{"formula": "Sr2YCr3O8", "sg": "P4/mmm", "xc": "r²SCAN+U", "remark": "metallic, and in good metals electrons carry most of the heat", "K/μ": 1.86, "speed of sound (longitudinal) [km/s]": 6.96, "transverse sound velocity [km/s]": 3.89, "vm [km/s]": 4.33, "characteristic Debye temperature Θ [K]": 562, "minimum phonon thermal conductivity [W/mK]": 1.6}
{"formula": "Ag2F5Pd", "sg": "Immm", "xc": "r²SCAN", "K/μ": 4.11, "speed of sound (longitudinal) [km/s]": 3.75, "transverse sound velocity [km/s]": 1.61, "vm [km/s]": 1.82, "characteristic Debye temperature Θ [K]": 224, "minimum phonon thermal conductivity [W/mK]": 0.66}
{"formula": "Pt2YZn4", "sg": "P42/mnm", "xc": "r²SCAN", "remark": "metallic, and in good metals electrons carry most of the heat", "K/μ": 4.08, "speed of sound (longitudinal) [km/s]": 3.93, "transverse sound velocity [km/s]": 1.69, "vm [km/s]": 1.91, "characteristic Debye temperature Θ [K]": 222, "minimum phonon thermal conductivity [W/mK]": 0.62}
{"formula": "FeP8W", "sg": "P-31c", "xc": "r²SCAN", "remark": "metallic, and in good metals electrons carry most of the heat", "K/μ": 1.20, "speed of sound (longitudinal) [km/s]": 7.76, "transverse sound velocity [km/s]": 4.87, "vm [km/s]": 5.37, "characteristic Debye temperature Θ [K]": 657, "minimum phonon thermal conductivity [W/mK]": 1.6}
{"formula": "AgAu4Sn", "sg": "C2/m", "xc": "r²SCAN", "remark": "metallic, and in good metals electrons carry most of the heat", "K/μ": 6.52, "speed of sound (longitudinal) [km/s]": 3.09, "transverse sound velocity [km/s]": 1.10, "vm [km/s]": 1.25, "characteristic Debye temperature Θ [K]": 141, "minimum phonon thermal conductivity [W/mK]": 0.42}
{"formula": "Co5MoTi6", "sg": "Immm", "xc": "r²SCAN", "remark": "metallic, and in good metals electrons carry most of the heat", "K/μ": 1.84, "speed of sound (longitudinal) [km/s]": 6.34, "transverse sound velocity [km/s]": 3.56, "vm [km/s]": 3.96, "characteristic Debye temperature Θ [K]": 493, "minimum phonon thermal conductivity [W/mK]": 1.3}
{"formula": "In4PtYb", "sg": "Cmcm", "xc": "r²SCAN", "remark": "metallic, and in good metals electrons carry most of the heat", "K/μ": 2.48, "speed of sound (longitudinal) [km/s]": 3.35, "transverse sound velocity [km/s]": 1.72, "vm [km/s]": 1.92, "characteristic Debye temperature Θ [K]": 201, "minimum phonon thermal conductivity [W/mK]": 0.46}
{"formula": "CuMgRhSc", "sg": "F-43m", "xc": "r²SCAN", "remark": "metallic, and in good metals electrons carry most of the heat", "K/μ": 3.26, "speed of sound (longitudinal) [km/s]": 5.02, "transverse sound velocity [km/s]": 2.34, "vm [km/s]": 2.64, "characteristic Debye temperature Θ [K]": 312, "minimum phonon thermal conductivity [W/mK]": 0.85}
{"formula": "FeGe2Sr", "sg": "P21/m", "xc": "r²SCAN", "remark": "metallic, and in good metals electrons carry most of the heat", "K/μ": 2.15, "speed of sound (longitudinal) [km/s]": 4.20, "transverse sound velocity [km/s]": 2.25, "vm [km/s]": 2.51, "characteristic Debye temperature Θ [K]": 271, "minimum phonon thermal conductivity [W/mK]": 0.64}
{"formula": "PPd6Sb2", "sg": "P-62m", "xc": "r²SCAN", "remark": "metallic, and in good metals electrons carry most of the heat", "K/μ": 10.1, "speed of sound (longitudinal) [km/s]": 3.92, "transverse sound velocity [km/s]": 1.16, "vm [km/s]": 1.32, "characteristic Debye temperature Θ [K]": 154, "minimum phonon thermal conductivity [W/mK]": 0.53}
{"formula": "Cu2Ni5V", "sg": "I4/mmm", "xc": "r²SCAN", "remark": "metallic, and in good metals electrons carry most of the heat", "K/μ": 2.36, "speed of sound (longitudinal) [km/s]": 6.09, "transverse sound velocity [km/s]": 3.17, "vm [km/s]": 3.54, "characteristic Debye temperature Θ [K]": 476, "minimum phonon thermal conductivity [W/mK]": 1.4}
{"formula": "AgCu3", "sg": "P4/mmm", "xc": "r²SCAN", "remark": "metallic, and in good metals electrons carry most of the heat", "K/μ": 3.64, "speed of sound (longitudinal) [km/s]": 4.49, "transverse sound velocity [km/s]": 2.02, "vm [km/s]": 2.27, "characteristic Debye temperature Θ [K]": 288, "minimum phonon thermal conductivity [W/mK]": 0.86}
{"formula": "Cu2Na2S4Zr", "sg": "C2/m", "xc": "r²SCAN", "K/μ": 2.36, "speed of sound (longitudinal) [km/s]": 4.64, "transverse sound velocity [km/s]": 2.42, "vm [km/s]": 2.70, "characteristic Debye temperature Θ [K]": 304, "minimum phonon thermal conductivity [W/mK]": 0.75}
{"formula": "PuC10O2N2H10Cl4", "sg": "P-1", "xc": "r²SCAN+rVV10", "K/μ": 3.22, "speed of sound (longitudinal) [km/s]": 3.20, "transverse sound velocity [km/s]": 1.50, "vm [km/s]": 1.69, "characteristic Debye temperature Θ [K]": 217, "minimum phonon thermal conductivity [W/mK]": 0.64}
{"formula": "FePd9Sn2", "sg": "P4/mmm", "xc": "r²SCAN", "remark": "metallic, and in good metals electrons carry most of the heat", "K/μ": 3.06, "speed of sound (longitudinal) [km/s]": 4.70, "transverse sound velocity [km/s]": 2.24, "vm [km/s]": 2.52, "characteristic Debye temperature Θ [K]": 301, "minimum phonon thermal conductivity [W/mK]": 0.82}
{"formula": "Au2Ca2PSb", "sg": "P3m1", "xc": "r²SCAN", "remark": "metallic, and in good metals electrons carry most of the heat", "K/μ": 2.08, "speed of sound (longitudinal) [km/s]": 3.72, "transverse sound velocity [km/s]": 2.01, "vm [km/s]": 2.24, "characteristic Debye temperature Θ [K]": 234, "minimum phonon thermal conductivity [W/mK]": 0.53}